DFT results

r2SCAN+rVV10 run on KHgBi in Pnma finished: unit cell volume (12 atoms) = 382.2 Å³
PET-MAD-S 1.6 (machine-learned potential) run on CaHAs in Pnma finished: unit cell volume (Z = 4) = 227.9 Å³
AM05 run on Pb₆Zn₂Se₃Te₅ in Amm2, no. 38 finished: unit cell volume = 970.1 Å³, number of formula units Z = 2, volume per atom = 30.32 Å³
PET-OMAD-S (machine-learned potential) run on MgGa₂SiN₄ in Pmm2, no. 25 finished: unit cell volume = 88.88 Å³, number of formula units Z = 1
rev-vdW-DF2 run on TaWAl in P6̄m2, no. 187 finished: unit cell volume (3 atoms) = 50.24 Å³
r2SCAN0 run on CaTa₂O₆ in Pnma, no. 62 finished: unit cell volume = 441.0 Å³, number of formula units Z = 4
r2SCAN+rVV10 run on Cu₂MgSiTe₄ in I4̄2m, no. 121 finished: unit cell volume = 438.4 Å³, number of atoms in the cell = 16
PBEsol run on ZnRuAs2 in R3m finished: unit cell volume (hexagonal axes) = 252.5 Å³, number of atoms in the cell = 12
r2SCAN run on Ir₂ZnSi in Fm3̄m, no. 225 finished: unit cell volume (16 atoms) = 209.6 Å³
r2SCAN run on MgFe3Ni4Sb4 in P-43m finished: unit cell volume (12 atoms) = 203.0 Å³, volume per atom = 16.92 Å³
r2SCAN run on BaSrPd₂ in Fm3̄m, no. 225 finished: unit cell volume (16 atoms) = 436.8 Å³
rev-vdW-DF2 run on CdI2-type SiS₂ finished: unit cell volume = 54.54 Å³, number of atoms in the cell = 3